Simulation summary

Ti4Pd (space group I4/mmm) / r²SCAN / film strain on (001) diamond for the best lattice match with symmetry preserved 12.4 % / MCIA on diamond(001) (strain ≤ 2%) 51 Å² / lattice mismatch strain with (001) diamond for the best simple match that retains symmetry 12.4 % / epitaxial strain on diamond(001) (best simple lattice match) 12.4 %